Computed values

MgSi0.5Ge0.5As2 (I-42d, no. 122), randomly mixed alloy by HSE06 hybrid DFT → calculated E_g 1.85 eV
tetragonal CoPt (I4_1/amd, no. 141) by r2SCAN+SOC → MAE/V -2.15 MJ/m³, MAE -0.36 meV per magnetic atom, spin part of the magnetisation 1.05 T [experiment: CoPt (L1_0): magnetic anisotropy constant = 4.9 MJ/m³ (uniaxial Ku); CoPt (L1_0, P4/mmm): saturation magnetisation = 1.01 T]
triclinic AlGaSe3TeZn (P1, no. 1) by HSE06 hybrid DFT → high-frequency relative permittivity 6.49, refractive index 2.55, Δn 0.045, reflectivity below the band gap 0.190, α_e 27.5 Å³ per formula unit
hexagonal FeMn3Ti2 (P6_3/mmc, no. 194), double counting: fixed, bands: pbesol, kelvin: 600 by PBEsol+DMFT at 600 K with a fixed double counting, paramagnetic → gap in the paramagnetic DMFT spectral function 0.0 eV, effective mass enhancement from dynamical mean-field theory 1.65, coefficient of the T-linear electronic heat capacity per formula unit in DMFT 38.0 mJ/(mol K²), largest dynamically screened local magnetic moment along a single axis in the paramagnetic phase (DMFT) 0.68 Bohr magnetons, maximum instantaneous local moment along a single axis (DMFT) 2.17 Bohr magnetons